Calculated properties

With r2SCAN + spin-orbit coupling, we obtain for Pt12CrV3 (P4/mmm, #123) a MAE/V of -0.56 MJ/m³, a magnetocrystalline anisotropy (MCA) of -0.21 meV per magnetic atom and a spin magnetization of 0.35 T. Calculations on CoOs(NH3)6(SCN)6 (P-1, #2) with r2SCAN+rVV10 yield a ⟨V_Bader⟩(Co) of 7.8 Å3, a ⟨V_Bader⟩(Os) of 15.6 Å3, a ⟨V_Bader⟩(C) of 10.6 Å3, a ⟨V_Bader⟩(N) of 17.0 Å3, a ⟨V_Bader⟩(H) of 3.2 Å3 and a ⟨V_Bader⟩(S) of 24.9 Å3. With r²SCAN, we obtain for a (001)-oriented surface of Pt3Co8 (C2/m, #12) a surface energy σ of 2.06 J/m2. With r2SCAN+rVV10, we obtain for a film of SrH2(001) on hexagonal GaN(0001)A an interfacial work of separation of 1.51 J/m2, a shortest interatomic distance across the interface of 1.03 Å and an interface dipole of -1.89 eV. Calculations on Sn4Pt2Ru (R-3m, #166) with r²SCAN yield a plasma frequency of 5.18 eV, a r.m.s. Fermi speed of 7.03 ×10⁵ m/s, a ρλ of 13.9 ×10⁻¹⁶ Ω m², a ħω_p,min of 3.59 eV, a Drude plasma energy (maximum over directions) of 5.81 eV and a resistivity–mean free path product along the best axis of 11.0 ×10⁻¹⁶ Ω m². Calculations on NaK3H2O2Cl2 (Pm, #6) with r²SCAN (remark: doubtful) yield a directional harmonic mean hole mass ⟨1/mh*⟩⁻¹ of 3.543 m0. With r²SCAN, we obtain for Sn3B3O7F (Pna21, #33) a density of states effective mass for electrons of 2.1 m0, a conduction band effective density of states Nc at 300 K of 7.6e+19 per cm³, a splitting between the lowest and second-lowest conduction bands of 0.00 eV, a hole eff. mass of 2.6 m0, a hole DOS mass mdh of 3.4 m0 and a 300 K effective density of valence-band states NV of 1.5e+20 per cm³. Calculations on ZnHgO2 (R-3m, #166) with r²SCAN yield a magnitude of CQ(O) of 7.71 MHz and a highest pure quadrupole resonance frequency of oxygen of 2.31 MHz.